Computed values

With PBEsol+DMFT, we obtain for ZrNi₅Pt₃ (Imm2, no. 44) an electronic heat capacity coefficient γ of 62.910 mJ/(mol K²).
With DFT-r2SCAN, we obtain for Sr₄Pd₃Pt (Pmm2, no. 25) an energy above hull of 5 meV/atom, a cohesive energy of 3.82 eV/atom, a states at Fermi level of 0.22 per eV per atom, an unenhanced Sommerfeld coefficient of 4.16 mJ/(mol K²), a density of 6.67 g/cm³ and a formation energy with spin-orbit coupling of -0.656 eV/atom.
Calculations on ScTiNi₂H₆ (Amm2, no. 38) with DFT-r2SCAN yield an energy above hull of 12 meV/atom, a cohesive energy of 3.64 eV/atom, a states at Fermi level of 0.31 per eV per atom, an unenhanced Sommerfeld coefficient of 7.3 mJ/(mol K²) and a density of 4.95 g/cm³.
Calculations on InAlBP₃ (Pmn2₁, no. 31) with DFT-PBEsol yield a lowest optical phonon at the zone centre (negative if imaginary) of 58.13 cm⁻¹, a mean linear thermal expansion coefficient at 300 K of 3.589 10⁻⁶/K, a mean Grüneisen parameter at 300 K of 0.533, a heat capacity at constant pressure at 300 K of 120.84 J/(mol K) and an entropy at 298.15 K of 133.74 J/(mol K).
With PBEsol+DMFT, we obtain for Hf₃NbCN₃ (P4/mmm, no. 123) an electronic heat capacity coefficient γ of 6.304 mJ/(mol K²).
With PBEsol+DMFT, we obtain for RuAl6Si2 (P-62m) an electronic heat capacity coefficient γ of 6.228 mJ/(mol K²).
Calculations on Sc₅Fe₂In₄ (Pbam, no. 55) with DFT-r2SCAN yield an energy above hull of 87 meV/atom, a cohesive energy of 3.91 eV/atom, a states at Fermi level of 0.71 per eV per atom, an unenhanced Sommerfeld coefficient of 18.4 mJ/(mol K²) and a density of 5.93 g/cm³.
With PBEsol+DMFT, we obtain for Cr3Si-type Mo₃Sn an electronic heat capacity coefficient γ of 6.404 mJ/(mol K²).
Calculations on eveite (Mn₂(AsO₄)(OH)) with r2SCAN+U yield a vibrational entropy (50 K) of 13.5 J/(mol K), a vibrational entropy (100 K) of 46.8 J/(mol K), a vibrational entropy (200 K) of 116.1 J/(mol K), a vibrational entropy (298 K) of 174.6 J/(mol K), a vibrational entropy (600 K) of 300.6 J/(mol K) and a vibrational entropy (1000 K) of 405.0 J/(mol K).
With PBEsol+DMFT, we obtain for HfTaV (Imma) an electronic heat capacity coefficient γ of 20.655 mJ/(mol K²).
With r2SCAN+rVV10, we obtain for Na₆TlBr₈ (Fm3̄m, no. 225) an energy above hull of 32 meV/atom, a cohesive energy of 2.95 eV/atom, a states at Fermi level of 0.11 per eV per atom, an unenhanced Sommerfeld coefficient of 3.9 mJ/(mol K²), a density of 3.96 g/cm³ and a formation energy with spin-orbit coupling of -1.541 eV/atom.
Calculations on MgPdGa₃ (P2₁/c, no. 14) with DFT-r2SCAN yield an energy above hull of 78 meV/atom, a cohesive energy of 3.17 eV/atom, a states at Fermi level of 0.30 per eV per atom, an unenhanced Sommerfeld coefficient of 3.50 mJ/(mol K²) and a density of 6.55 g/cm³.